CdGaF5·7H2O (P-1) by r2SCAN+rVV10 → formation enthalpy -1.5 eV/atom
rhombohedral Ba₂Pd₃O₈ (R3̄m) by DFT (r2SCAN) → crystal density 6.05 g/cm^3, formation energy with respect to competing phases 97 meV atom⁻¹, E_coh per atom 4.30 eV/atom
zincblende Si₀.₅Ge₀.₅, (Oᵢ + V_Ge) complex, an ordered alloy by DFT (r2SCAN) (remark: the host may rearrange around v_Ge–O_i(-1); v_Ge–O_i(-2) can rearrange into a lower defect; the host may rearrange around v_Ge–O_i(-2); v_Ge–O_i can rearrange into a lower defect) → E(1-/2-) - E_VBM 0.64 eV
orthorhombic CaRhSn₂ (Cmcm) by DFT (r2SCAN) → total e–ph coupling constant 0.29, relative contribution of the three lowest phonon branches to λ 24 %, superconducting Tc 0.00 K, Tc^aniso 0.00 K, electronic heat capacity coefficient renormalised by electron-phonon coupling 4.3 mJ/(K² mol of formula units), total DOS at the Fermi level (both spins) 0.35 per eV per atom
hexagonal lanthanum sesquioxide (P3̄m1), vanadium-on-La substitution, 1 in 18 by optPBE-vdW → calculated maximum gap around the Fermi energy 2.561 eV, calculated HOMO-LUMO gap 0.871 eV [experiment: undoped La2O3 (hexagonal, P-3m1): band gap 5.8 eV]
monoclinic RbCrCl₃ (C2/c) by r2SCAN+U+rVV10 → mean-field ordering temperature 168 K, paramagnetic Curie–Weiss temperature -172 K, magnon bandwidth 22 meV
Rb2TlNbS4 (I-4) by r2SCAN+rVV10 → electron density-of-states effective mass 2.3 m_e, effective density of states at the conduction band edge at 300 K 8.9e+19 per cm³, energy distance from the lowest conduction band to the next 0.79 eV, effective mass (holes) 2.9 m_e, effective hole mass for density of states calculations 3.7 m_e, effective density of states for holes at T = 300 K 1.8e+20 per cm³
rhombohedral LaPd₄CuIn₂ (R3̄m) by DFT (r2SCAN) → Cu quadrupolar coupling magnitude 0.360 MHz, highest Cu NQR frequency 0.180 MHz, indium electric field gradient (Vzz) 7.90 ×10²¹ V/m², In-site field-gradient asymmetry parameter 0.00, In quadrupolar coupling magnitude 147 MHz, highest In NQR frequency 24.6 MHz
NbSeI (R3m) by r2SCAN+rVV10 → ω_max 311 cm-1, DOS-weighted average phonon frequency ωav 154 cm-1, first-moment Debye temperature 296 K, widest phononic band gap 43 cm-1, ZPVE 28.7 meV atom⁻¹, specific heat at constant volume at 298 K 0.237 J/g·K
trigonal Sc₂HfN₃ (P3̄m1) by DFT (r2SCAN) → shear elastic modulus 181 GPa, E 431 GPa, Poisson coefficient 0.19, crystal density 7.52 g/cm^3, bulk modulus of elasticity 232 GPa, universal elastic anisotropy (AU) 0.00
C15 MgCu₂ (111)/fcc Al (111) interface by r2SCAN+rVV10 → work of interfacial separation 3.42 J/m^2, shortest nearest-neighbor distance across the interface 2.50 Å, contact potential difference (CPD) 0.410 eV
Hf2TiPd2Cu2As4 (Pm) by DFT (r2SCAN) → Cu 3d PDOS per atom integrated over occupied states 9.6, Cu 3d-band center vs. EF (occupied states) -3.96 eV, As 4s PDOS per atom integrated over occupied states 1.6, As 4s-band center vs. EF (occupied states) -12.24 eV, As 4p PDOS per atom integrated over occupied states 3.9, As 4p-band center vs. EF (occupied states) -4.37 eV
orthorhombic Rb₂Te₃ (Immm) by r2SCAN+rVV10 → electron effective mass along a 0.12 m_e, electron effective mass along b 0.28 m_e, electron effective mass along the c axis 6.1 m_e
monoclinic La₆N₄TeS (C2/m) by hybrid DFT (HSE06) → calculated energy band gap 0.0 eV
monoclinic Ca₂(C₂O₄)Cl₂·2H₂O (C2/m), S_O, site 8j at 0.11 0.32 0.99, in equilibrium with the phases into which the crystal would decompose by r2SCAN with HSE06 band edges (remark: further charges may be stable) → formation energy E_f of the defect with charge +1 for a Fermi level at the top of the valence band 0.73 eV, formation energy E_f of the defect with charge 0 for a Fermi level at the top of the valence band 1.98 eV
tetragonal Ba₂Mg₄In₃Ga (P4̄m2) by DFT (r2SCAN) → unscreened free-carrier plasma energy ħω_p 4.50 eV, minimum unscreened plasma energy over polarizations 3.90 eV, lowest volume plasmon energy Ep 10.27 eV, localised surface plasmon Q factor (−ε1/ε2) for 633 nm light 0.14, solar absorptance of an opaque sample 39 %, luminous transmittance of a 10 nm thick film 32 %